Simulation summary

1. ZrCuIn (space group F-43m): MACE-MPA-0 (machine-learned potential) unit-cell volume (Z = 4) 246.4 Å³
2. ErAlO3 (space group R-3c): SevenNet-0 (machine-learned potential) volume of the unit cell (hexagonal axes, Z = 6) 306.9 Å³
3. AgZn2InSe4 (space group I-42m): TM volume of the unit cell 397.4 Å³, number of atoms in the cell 16
4. ZrSiSe4 (space group Cmmm): PW91 volume of the conventional unit cell (12 atoms) 289.1 Å³, volume per atom 24.10 Å³
5. Ba5Al5P (space group P-6m2): r²SCAN unit-cell volume 337.1 Å³, number of atoms in the cell 11
6. triiron aluminide (Fe3Al) (space group P63/mmc): r²SCAN cell volume 98.00 Å³, number of atoms in the cell 8
7. KTeSe (space group I-42d): r2SCAN+rVV10 volume of the unit cell (48 atoms) 1678 Å³
8. AgCuGa4 (space group P4/mmm): r²SCAN cell volume (Z = 1) 104.7 Å³, volume per atom 17.45 Å³
9. ReAlSi (space group P4/nmm): GGA-PBEsol cell volume 80.94 Å³, number of atoms in the cell 6
10. Cs9Ag3As2I6 (space group R-3m): r2SCAN+rVV10 cell volume V (hexagonal axes) 2512 Å³, number of formula units Z 3
11. Cr5F13 (space group C2/m): HSE cell volume (Z = 4) 953.3 Å³
12. Sr2Nb2O7 (space group C2/m): HSE cell volume (Z = 2) 391.0 Å³